DFT results

AgZn2GaO4 (I-42m), Zn on the Ga site (Zn_Ga) by r2SCAN with HSE06 band edges → unpaired electrons (charge 0) 1, unpaired electrons (charge -1) 0.00